Calculated properties

Calculations on Pr2ZrIr (P4/nmm) with r²SCAN (remark: 4f moments left out) yield a magnetic moment of 0.00 μB/formula unit.

Calculations on Cu2CoSiO4 (Pmn21) with r2SCAN+U yield a magnetic moment of 0.00 μB/formula unit.

With GGA-PBEsol, we obtain for Co2Pt2Ni7 (C2/m) a magnetic moment of 8.56 μB/formula unit.

Calculations on Ta3W6As (P4/nmm) with r²SCAN yield a magnetic moment of 0.00 μB/formula unit.

Calculations on OsZn8Ge7As12P4 (P1) with r²SCAN yield a magnetic moment of 0.00 μB/formula unit.

Calculations on WFe4Pt (F-43m) with r²SCAN yield a magnetic moment of 8.66 μB/formula unit.

With HSEsol, we obtain for Cs2ZrSe3 (Cmcm) a magnetic moment of 0.00 μB/formula unit.

With r2SCAN+rVV10, we obtain for IrCoCuAl (F-43m) (remark: another spin order may be lower) a magnetic moment of 1.44 μB/formula unit.

With LDA, we obtain for Ni2PbO4 (Fd-3m) (remark: another spin order may be lower) a magnetic moment of 2.70 μB/formula unit.

Calculations on NaBaLaCl6 (P3) with r2SCAN+rVV10 yield a magnetic moment of 0.00 μB/formula unit.

With r²SCAN, we obtain for NaFe2As2 (Pm) a magnetic moment of 0.00 μB/formula unit.

With r²SCAN, we obtain for NbCo4Ge3 (I4/mmm) (remark: doubtful: it relaxed to a cell whose proportions differ from the given one's by over 8%; another spin order may be lower) a magnetic moment of 4.77 μB/formula unit.

With r²SCAN, we obtain for HfZr2Ir3 (Cmcm) a magnetic moment of 0.00 μB/formula unit.

With r²SCAN, we obtain for HgGeF6 (R-3) a magnetic moment of 0.00 μB/formula unit.

With r2SCAN+D4, we obtain for Sb25Te12 (P-3m1) a magnetic moment of 0.00 μB/formula unit.

With MS1, we obtain for Ni9ZnSn2 (P4/mmm) a magnetic moment of 2.53 μB/formula unit.

With r²SCAN, we obtain for AgCoVF6 (Cmm2) a magnetic moment of 0.00 μB/formula unit.

With r2SCAN+rVV10, we obtain for TaNbMo (Fmm2) a magnetic moment of 0.00 μB/formula unit.

Calculations on KNaCdTe2 (Cmc2_1) with r2SCAN+rVV10 yield a magnetic moment of 0.00 μB/formula unit.

Calculations on cubic YOF (F-43m) with HSE yield a magnetic moment of 0.00 μB/formula unit.

With r2SCAN+rVV10, we obtain for MgMn2Au2Sn (Imm2) (remark: not the ground state) a magnetic moment of 8.41 μB/formula unit.

Calculations on Cs2Cr6O13 (C2/m) with PBE+U (remark: another spin order may be lower) yield a magnetic moment of 11.99 μB/formula unit.

With r²SCAN, we obtain for CaCo2P2 (I4/mmm) a magnetic moment of 1.32 μB/formula unit.

Calculations on Ag3Hg2Ga3Te8 (P-4) with r2SCAN+rVV10 yield a magnetic moment of 0.00 μB/formula unit.